| Formula | Space group | System | Method | Remark | Result |
|---|---|---|---|---|---|
| V₄Pb₃O₃F₁₉ | Cc, monoclinic | - | r2SCAN+U | - | hole effective mass along [101] 9.1 m₀ |
| K4ICl3 | Cmmm | - | r2SCAN+rVV10 | - | conduction-band effective mass 0.43 m₀ |
| zircon-type ZrSiO₄ | - | (Y(Zr)–P(Si)) defect complex | HSE06 | - | metastable E(0/1-) - E_VBM 6.19 eV; metastable E_CBM - E(0/1-) 0.26 eV; metastable E(1-/2-) - E_VBM 5.51 eV; metastable E_CBM - E(1-/2-) 0.95 eV |
| IrSm₂LiO₆ | P2₁/c, monoclinic | - | r2SCAN | - | single-crystal elastic constant C44 89.6 GPa; single-crystal elastic constant C55 59.0 GPa; single-crystal elastic constant C66 67.6 GPa; single-crystal elastic constant C15 11.4 GPa; single-crystal elastic constant C25 -2.0 GPa; single-crystal elastic constant C35 -5.1 GPa |
| Mo₂LiO₄ | Imma, orthorhombic | - | r2SCAN+U | - | OH adsorption free energy -1.36 eV; OER overpotential 1.90 V; free energy change from *OH to *O 0.29 eV |
| YAl₃ | Pm3̄m, cubic | cell parameters taken from Mg₃Y | HSE06 | - | min. optical phonon freq. at Γ (imag. as negative) 55.06 cm⁻¹ |
| La2Rh3CuGa4 | P-4m2 | - | PBEsol | - | average DOS within approximately ±0.4 eV of the Fermi level 0.715 states/eV per atom; isotropic shear modulus μ (Hill approximation) 12.36 GPa; E_VRH 35.85 GPa; C11 142.5 GPa; C12 95.00 GPa; C13 113.6 GPa |
| RuTlNa₂Cl₈ | P2/m, monoclinic | - | HSE06 | - | max abs(m) in Ru atomic spheres 0.75 μ_B |
| K2LiAlH6 | R-3m | K vacancy, site 6c at 0 0 0.29, in equilibrium with the phases into which the crystal would decompose | r2SCAN with HSE06 band edges | further charges may be stable | ΔHf (EF = E_VBM + Eg/2) 2.04 eV |
| CrNi₂S₄ | Imma, orthorhombic | - | the RPA on a reaction (on r2SCAN's orbitals, with some energies from r2SCAN) | from its rivals | RPA-calculated mean Li half-cell voltage on discharge to 0.05 V 1.80 V |
| Au₄PdCa | F4̄3m, cubic | - | HISS | - | min. optical phonon freq. at Γ (imag. as negative) 40.46 cm⁻¹ |
| FeBaSi₄O₁₀ | P4/ncc, tetragonal | - | revPBE | - | ΔEf -2.48 eV atom⁻¹ |
| amorphous Al₂₅Si₁₂.₅O₆₂.₅ | - | point defect Oᵢ, mean value for the sites sampled | HSE06 | this method failed its lab check; a learned potential made the glass; HSE06 spreads holes too much in silica | E(1+/0) - E_VBM 1.08 eV; E_CBM - E(1+/0) 4.65 eV; E(0/1-) - E_VBM 2.44 eV; E_CBM - E(0/1-) 3.30 eV; E(1-/2-) - E_VBM 1.97 eV; E_CBM - E(1-/2-) 3.77 eV |
| CuGd₂O₄ | Cmce, orthorhombic | - | r2SCAN | - | highest spin moment in any atom-centred sphere 6.84 μ_B; mean spin splitting ⟨ΔEs⟩ of the filled bands (topmost 1 eV) 0.007 eV; average spin splitting in the lowest 1 eV of unoccupied states 0.003 eV; stabilization energy of the best altermagnetic state over the best competing magnetic state 1.7 meV per magnetic atom |
| InCs₆Sb₃ | P2₁/m, monoclinic | - | r2SCAN+rVV10 | - | theoretical VBM–CBM gap 1.03 eV |
| Zn₃CuTa₂ | P6₃/mmc, hexagonal | - | r2SCAN | - | CIELAB lightness L* 77; CIELAB a* (+ red, − green) 2; b* value 4; CIELAB chroma C* 5 |
| YHPo | P6̄m2, hexagonal | - | r2SCAN shifted to the HSE06 gap+SOC | - | theoretical absorption onset relative to the band gap 0.21 eV; direct-transition absorption onset at α = 10 × 10⁴ cm⁻¹ 2.37 eV; direct optical absorption coefficient α at λ = 589 nm 6.3 per μm; ideal PCE at 0.5 μm absorber thickness (direct transitions only) 24.4 % |
| Mn₆MgBa₁₀O₂₄F₂ | P1, triclinic | - | r2SCAN+U | - | separation of the two highest valence bands in the VBM spin channel 0.16 eV; absolute VBM↑–VBM↓ separation 1.60 eV |
| alpha-GdB₃O₆ | - | - | r2SCAN | - | net spin moment 0.70 μ_B/atom |
| BiSn₂InAu₄ | I4/mmm, tetragonal | - | r2SCAN | - | bulk modulus B0 79 GPa |
| monoclinic HfO₂ | - | nitrogen hopping between interstitial positions, 3+ charge state | r2SCAN | this method missed its lab check | migration barrier in the (1 0 0) plane 1.73 eV |
| TaScO₄ | P2/m, monoclinic | sheet, number of layers: 1 | rVV10 | - | cleavage energy 0.32 J/m^2 |
| Ag₂Ca₃Ba₂ | C2/m, monoclinic | - | r2SCAN | metallic, and in good metals electrons carry most of the heat | B/G ratio 2.31; vl 2.83 km/s; transverse sound velocity 1.48 km/s; vm 1.66 km/s; Debye temperature (ΘD) 146 K; lower limit of lattice thermal conductivity 0.28 W/mK |
| TaW | Cmmm | - | PBEsol+SOC | - | bulk resistivity at room temperature 6.9 μΩ-cm |